Simulation summary

When Rb3SbO3Se (R3c, rhombohedral) is calculated with r²SCAN+rVV10, the field gradient Vzz (Rb) is 6.63 ×10²¹ V/m², the field gradient's asymmetry (Rb) is 0.90, the quadrupole coupling size (Rb) is 21.4 MHz, the highest NQR line (Rb) is 12.0 MHz, the field gradient Vzz (Sb) is 6.89 ×10²¹ V/m² and the field gradient's asymmetry (Sb) is 0.00.